Mg4Pt3Ag (R-3m) | DFT-r2SCAN | width of hyperbolic range 0.00 eV | mean interband ε2 from 800 to 2500 nm 43
La2Ni3As (Fmmm) | DFT-r2SCAN | width of hyperbolic range 0.00 eV | mean interband ε2 from 800 to 2500 nm 42